DFT results

When the tetragonal Al2Ru(001) surface (#139) (t_film = 4.2 Å) is calculated with PBEsol+DMFT, the electronic heat capacity coefficient is 10.485 mJ/(mol K²). When rhombohedral Mo2TaC2 (#166) is calculated with PBEsol+DMFT, the electronic heat capacity coefficient is 6.085 mJ/(mol K²). When CoPt3Ti3Al (C222) is calculated with PBEsol+DMFT, the electronic heat capacity coefficient is 14.288 mJ/(mol K²). We ran PBEsol+DMFT on A15 V3Ge (#223) and found that its electronic heat capacity coefficient is 24.212 mJ/(mol K²). Experiment gives V3Ge (Pm-3n) a Sommerfeld coefficient of 30 mJ/(mol K²). We ran PBEsol+DMFT on the (100) surface plane of monoclinic chromium diphosphide (CrP2) (#12) (t_film = 3.5 Å) and found that its electronic heat capacity coefficient is 10.572 mJ/(mol K²). When Ti4ZnInN2 (P-6m2) is calculated with PBEsol+DMFT, the electronic heat capacity coefficient is 12.648 mJ/(mol K²). We ran PBEsol+DMFT on VRu2Si (P42/mmc) and found that its electronic heat capacity coefficient is 11.984 mJ/(mol K²). When orthorhombic Al5NiAgBa (#44) is calculated with PBEsol+DMFT, the electronic heat capacity coefficient is 6.032 mJ/(mol K²). We ran PBEsol+DMFT on Co4Cu5Ni (P2/m) and found that its electronic heat capacity coefficient is 176.5 mJ/(mol K²). We ran PBEsol+DMFT on orthorhombic SnNi2Zr2 (#65) ((010) plane strained biaxially by +0.75%) and found that its electronic heat capacity coefficient is 7.895 mJ/(mol K²). When orthorhombic Ir2Cr (#63) is calculated with PBEsol+DMFT, the electronic heat capacity coefficient is 5.811 mJ/(mol K²). We ran PBEsol+DMFT on rhombohedral Ti2BTe (#166) and found that its electronic heat capacity coefficient is 6.664 mJ/(mol K²). When orthorhombic Ni4PtPdFe2B4 (#38) is calculated with PBEsol+DMFT, the electronic heat capacity coefficient is 39.82 mJ/(mol K²). When orthorhombic Ag5PtNi3 (#44) is calculated with PBEsol+DMFT, the electronic heat capacity coefficient is 45.900 mJ/(mol K²). When L10 CoPt (#123) is calculated with PBEsol+DMFT (remark: not the ground state), the electronic heat capacity coefficient is 34.38 mJ/(mol K²). When orthorhombic GaNb (#63) is calculated with PBEsol+DMFT, the electronic heat capacity coefficient is 1.292 mJ/(mol K²). We ran PBEsol+DMFT on HfNi7 (P-6m2) and found that its electronic heat capacity coefficient is 65.680 mJ/(mol K²). We ran PBEsol+DMFT on hexagonal Ni3YSi2 (#191) and found that its electronic heat capacity coefficient is 11.250 mJ/(mol K²). We ran PBEsol+DMFT on the (110) surface of Ti2TaNi (P4/mmm) (4.2 Å film) and found that its electronic heat capacity coefficient is 15.292 mJ/(mol K²). We ran PBEsol+DMFT on the cubic SnCoRhTi(110) surface (#216) (t_film = 8.7 Å) (remark: not the ground state) and found that its electronic heat capacity coefficient is 11.180 mJ/(mol K²). We ran PBEsol+DMFT on tetragonal Ti4O5 (#87) ((100) plane strained biaxially by +2%) and found that its electronic heat capacity coefficient is 15.048 mJ/(mol K²). When cubic Ni7Ru (#225) is calculated with PBEsol+DMFT, the electronic heat capacity coefficient is 88.64 mJ/(mol K²). When monoclinic NiAuS2 (#13) is calculated with PBEsol+DMFT, the electronic heat capacity coefficient is 6.596 mJ/(mol K²). We ran PBEsol+DMFT on Ti3Ni3GeSi2 (P-62m) and found that its electronic heat capacity coefficient is 15.534 mJ/(mol K²).